Calculated properties

HSE06 with r²SCAN's spin-orbit shift run on cadmium bromide/bismuth oxybromide van der Waals heterostructure finished: calculated Eg(BiOBr) = 3.08 eV, calculated Eg(CdBr2) = 4.38 eV
HSE06 with r²SCAN's spin-orbit shift run on molybdenum diselenide/platinum diselenide van der Waals heterostructure finished: calculated Eg(PtSe2) = 1.741 eV, calculated Eg(MoSe2) = 1.795 eV
HSE06 with r²SCAN's spin-orbit shift run on MoTeSe on ZrSSe finished: calculated Eg(ZrSSe) = 1.38 eV, calculated Eg(MoTeSe) = 1.59 eV